DFT results

crystal	space group	theory	result
Zn16Ge15SiAs8P24	P1	r²SCANh	unit cell volume 1306 Å³; number of formula units Z 1; volume per atom 20.40 Å³
InBr3	R-3	r²SCAN+rVV10	conventional cell volume (hexagonal axes, 24 atoms) 739.2 Å³
Mg2SiO4	P-3m1	DFT-LDA	unit cell volume 141.6 Å³; number of atoms in the cell 14
Zr3TiPb2O4	Amm2	r²SCAN	cell volume V (20 atoms) 324.2 Å³
Zr	Fm-3m	MACE-MPA-0 (machine-learned potential)	unit cell volume 93.29 Å³; number of atoms in the cell 4
TiCo	#187	DFT-LDA	volume of the unit cell (Z = 1) 25.16 Å³
ZrTiB₄	#191	r²SCAN	conventional cell volume 56.35 Å³; number of formula units Z 1
Cd2HgBe2Se5	R3m	TM	unit cell volume (hexagonal axes, 30 atoms) 705.8 Å³
Ta₅W₄Cu	#123	r²SCAN+SOC	unit cell volume (Z = 1) 164.7 Å³; volume per atom 16.47 Å³
ethylenediammonium tetrachlorocadmate	#14	r²SCAN+rVV10	cell volume V (38 atoms) 454.5 Å³
ilmenite-type LiNbO3	R-3	SevenNet-0 (machine-learned potential)	unit cell volume (hexagonal axes, Z = 6) 350.6 Å³; volume per atom 11.69 Å³
ZrIr₂Cu	#123	PET-OMat-S (machine-learned potential)	cell volume V 61.18 Å³; number of formula units Z 1
NH₂Se₃Br₂	#2	r²SCAN+D4	cell volume V 370.4 Å³; number of formula units Z 2; volume per atom 23.15 Å³
YSc2Zn	Pnma	r²SCAN	cell volume (16 atoms) 384.6 Å³
Cs₂Rb₃AgO₂Te	#25	r²SCAN+D4	unit cell volume 323.3 Å³; number of formula units Z 1
KBaNbO₄	#33	r²SCAN	unit cell volume 526.7 Å³; number of atoms in the cell 28
Mo2SSeTe2	P3m1	DFT-LDA	unit-cell volume 125.6 Å³; number of atoms in the cell 6; volume per atom 20.94 Å³
HfTaO₄	#109	r²SCAN	unit-cell volume 292.2 Å³; number of formula units Z 4
BiSnBr	#156	optB86b-vdW	unit cell volume 116.2 Å³; number of atoms in the cell 3
PbF2	Fm-3m	vdW-DF	unit cell volume 224.9 Å³; number of atoms in the cell 12
NaAg₂TaS₄	#121	r²SCAN+rVV10	cell volume V (Z = 2) 341.0 Å³
CuIn₃Sb₂Te₂	#115	r²SCAN	cell volume (Z = 1) 262.4 Å³
La3Fe2Ge2	Immm	GGA-PBEsol	cell volume V 313.8 Å³; number of atoms in the cell 14
NiTiAl₂	#156	HSE	cell volume (Z = 1) 58.36 Å³